DFT results

## BaSiN₂ [Cmce]
hybrid DFT (HSE06) results
volume of the unit cell (Z = 8): 484.8 Å³